Formula  Symmetry  Theory  Remark  Result
FrKCuAuTe2  P3m1  r2SCAN  -  cell volume V 200.9 Å³; number of formula units Z 1
monoclinic B5Y2  P21/c, #14  r2SCAN  -  unit cell volume 349.7 Å³; number of atoms in the cell 28
CoNiCuAl2  P3m1  HSE06  -  unit cell volume 64.84 Å³; number of atoms in the cell 5
face-centered cubic Pb  -  PBEsol  -  unit cell volume (4 atoms) 120.2 Å³
inverse spinel Co2O4V  Imma, #74  r2SCAN+U  -  conventional cell volume (Z = 4) 296.0 Å³; volume per atom 10.57 Å³
In3GaAs4  Amm2  LDA  -  cell volume 443.4 Å³; number of formula units Z 2
monoclinic ordered Cd0.5Zn0.5Cl2  C2/m, #12  PBE+D3(BJ)  -  unit cell volume (12 atoms) 277.2 Å³
tetragonal Co3Mn3Ni2  P4mm, #99  PBEsol  doubtful  cell volume V 83.39 Å³; number of atoms in the cell 8
tetragonal Al2Ni4ScTi  P4/mmm, #123  r2SCAN+rVV10  -  volume of the conventional unit cell (8 atoms) 103.4 Å³
WMoSSe3  Pm  PET-MAD-S 1.6+D3(BJ) (machine-learned potential)  -  conventional cell volume 241.5 Å³; number of formula units Z 2; volume per atom 20.12 Å³
hexagonal B2Nb  -  LDA  -  cell volume V (3 atoms) 26.91 Å³
HgZn4S2Te3  R3m  Stillinger-Weber (force field)  -  volume of the unit cell (hexagonal axes) 770.6 Å³; number of formula units Z 3; volume per atom 25.69 Å³